Within r²SCAN with HSE06 band edges, a film of Au3Nb on a-SiO2 (remark: a learned potential made the glass; doubtful) is found to have a hole injection barrier of 4.75 eV.
Within r²SCAN with hybrid band edges, an a-B0.5Sc0.5O1.29N0.14/4H-SiC stack (remark: a learned potential made the glass) is found to have a VBM of 4H-SiC relative to B0.5Sc0.5O1.29N0.14 of 1.996 eV.
the orthorhombic PtSi(101)/β-BiF3(101) contact was studied in r²SCAN+rVV10 with HSE06 band edges (remark: this method failed a lab check: a barrier's change between two metals on one substrate), where its hole injection barrier equals 3.86 eV.
Within r²SCAN with hybrid band edges, amorphous Mg2Nb2O7 on GaN (remark: a learned potential made the glass) is found to have a VBM of GaN relative to Mg2Nb2O7 of 1.486 eV.
a film of crystalline Zr3Tc on a-Al2O3, interfacial oxygen 4.5 nm⁻² was studied in r²SCAN with HSE06 band edges (remark: a learned potential made the glass; doubtful), where its hole injection barrier equals 5.141 eV.
the NiAl(110)–1L-BiOI interface was studied in r²SCAN+rVV10 with HSE06 band edges (remark: this method failed a lab check: a barrier's change between two contacts, against spectra), where its hole injection barrier equals 2.24 eV.
Within r²SCAN with HSE06 band edges, a film of crystalline TaAlC2 on a-Al2O3, interfacial oxygen 4.5 nm⁻² (remark: a learned potential made the glass; doubtful) is found to have a hole injection barrier of 4.513 eV.
Within r²SCAN with HSE06 band edges, a film of Be3Pt on a-ZrO2 (remark: a learned potential made the glass; doubtful) is found to have a hole injection barrier of 4.10 eV.